Simulation summary

| Formula | Space group | Functional | Result |
|---|---|---|---|
| CsAgSe | P4/nmm | PET-MAD-S 1.6 (machine-learned potential) | unit-cell volume 183.8 Å³; number of atoms in the cell 6 |
| TiWRuCu | P4mm | r2SCAN | unit-cell volume (Z = 1) 57.27 Å³; volume per atom 14.32 Å³ |
| K3Ti2F9 | C2 | r2SCAN+U | unit-cell volume (28 atoms) 406.8 Å³ |
| P2Te3 | P21/c | PBE+D3(BJ) | unit-cell volume (Z = 4) 562.9 Å³ |
| TiO2 | P6222 | PET-MAD-S 1.6 (machine-learned potential) | unit-cell volume (Z = 3) 177.7 Å³ |
| MnO | P4/nmm | r2SCAN | unit-cell volume (Z = 2) 47.12 Å³; volume per atom 11.78 Å³ |
| Al2AsBi | R3m | PET-OMat-S (machine-learned potential) | unit-cell volume (hexagonal axes, 24 atoms) 678.2 Å³ |
| Zn4In5Ga3S16 | R-3m | r2SCAN | unit-cell volume (hexagonal axes, 84 atoms) 1716 Å³ |
| Hg2ZnSTe2 | I-4m2 | optPBE-vdW | unit-cell volume 377.7 Å³; number of atoms in the cell 12; volume per atom 31.47 Å³ |
| Ca2RhGa | R3m | r2SCAN+rVV10 | unit-cell volume (hexagonal axes, 12 atoms) 337.0 Å³; volume per atom 28.08 Å³ |
| hexagonal WO3 | P6/mmm | BLYP | unit-cell volume (Z = 3) 187.9 Å³ |
| InScAl2O6 | I-42m | MACE-MPA-0 (machine-learned potential) | unit-cell volume (20 atoms) 199.0 Å³ |